First-principles data

VO(PO4) in P4/n, interstitial Li by r²SCAN+rVV10 with HSE06 band edges → PL FWHM (300 K, hole capture, initial charge 0) 0.48 eV
Pd2Sr2Ge in Fdd2 by r2SCAN → number of electrons in occupied 4d states per Pd atom 9.5, palladium 4d band centre (filled states only, Fermi level at zero) -3.33 eV, number of electrons in occupied 4s states per Ge atom 1.6, germanium 4s band centre (filled states only, Fermi level at zero) -8.87 eV, number of electrons in occupied 4p states per Ge atom 3.6, germanium 4p band centre (filled states only, Fermi level at zero) -2.69 eV
fcc Al (100) on a trigonal Pr2O2Se (01-11) substrate by r²SCAN+rVV10 (remark: this method failed a lab check: work of separation) → W_sep 0.888 J/m2
Ca2Cu(AsO4)2·2H2O in P2_1/c by r²SCAN+U → V_zz(Ca) 1.49 ×10²¹ V/m², Ca quadrupolar asymmetry parameter η_Q 0.57, modulus of the calcium nuclear quadrupole coupling e²Qq/h 1.47 MHz, max. NQR freq. (Ca) 0.304 MHz, V_zz(Cu) -18.6 ×10²¹ V/m², Cu quadrupolar asymmetry parameter η_Q 0.22